tetragonal AgInZnGeTe₄ in No. 82 / GGA-PBEsol / volume of the conventional unit cell: 519.4 Å³ / number of atoms in the cell: 16
orthorhombic Cs₂GeI₂Cl₂ in No. 63 / r2SCAN+rVV10 / cell volume (28 atoms): 1104 Å³
monoclinic Gd₃Pt₄Ge₆ in No. 11 / PBE+U / unit cell volume: 511.4 Å³ / number of atoms in the cell: 26
rhombohedral Ba₂SrB₂O₆ in No. 166 / PET-OMAD-S (machine-learned potential) / unit-cell volume (hexagonal axes): 485.6 Å³ / number of atoms in the cell: 33
monoclinic Zn₂BeO₃ in No. 9 / r²SCAN / unit cell volume (24 atoms): 236.4 Å³
orthorhombic Li₅PS₄Cl₂ in No. 38 / GGA-PBE / unit cell volume (Z = 2): 452.6 Å³
tetragonal SrCa₂Ga in No. 123 / PET-OMat-S (machine-learned potential) / unit-cell volume: 143.5 Å³ / number of atoms in the cell: 4
V(AsO4)F in P212121 / r2SCAN+U+rVV10 / unit cell volume (28 atoms): 376.3 Å³
orthorhombic WFeB₃ in No. 63 / r²SCAN / volume of the unit cell (Z = 4): 169.2 Å³
trigonal CdZnTe₂ in No. 156 / MACE-MPA-0 (machine-learned potential) / cell volume: 133.0 Å³ / number of formula units Z: 1
rhombohedral Nb₃Mo₃Rh₂ in No. 155 / GGA-PBE / unit-cell volume (hexagonal axes): 391.4 Å³ / number of atoms in the cell: 24
Ag2SnSTe2 in Cmc21 / LDA / volume of the unit cell (24 atoms): 688.7 Å³